Calculated properties

| crystal | symmetry | system | method | remark | result |
|---|---|---|---|---|---|
| Si(111)/Sc₃Si₅ interface, with S segregated at the interface | - | - | r2SCAN | - | areal energy density of the interface 0.29 J/m^2 |
| orthorhombic copper germanate | - | -1% biaxial strain in the (001) plane | rVV10 | not the ground state | largest local magnetic moment (spin contribution) 0.645 μ_B; strain energy 1.284 meV/atom; mean in-plane stress (negative in compression) -1.684 GPa |
| CuNi₃ | P6₃/mmc | - | r2SCAN | - | bare conduction-electron plasma energy Ep 5.81 eV; minimum principal-axis bare plasma energy ħω_p,min 5.49 eV; LSPR quality factor −ε′/ε″ (λ = 633 nm) 0.63; total solar absorptance of an opaque surface 29 %; luminous transmittance T_lum for a 10 nm thin film 23 %; spectral width of the hyperbolic regime 0.00 eV |
| HoNaGeO₄ | Pnma | - | HSE06 | 4f levels left out | calculated bandgap energy 5.51 eV |
| As₂₀Sb₁₁Te₆₉ glass | - | - | r2SCAN+rVV10 | a learned potential made the glass; this method failed its lab check; its conductivities tend to be low | Allen–Feldman (AF) thermal conductivity at T = 300 K 0.140 W/mK; coefficient of thermal diffusivity at 300 K 0.119 mm²/s |
| titanium nitride | P6̄2m | - | HSE06 | - | N(E) within ~0.2 eV of EF 0.400 states/eV per atom |
| YGa₂(0001) deposited on CuBS₂(103) | - | - | r2SCAN+rVV10 | - | smallest cross-interface atomic separation 2.42 Å; interfacial dipole energy -1.25 eV |
| Ga₂AuRhLa | P4/nmm | - | HSEsol | - | calculated bandgap energy 0.00 eV |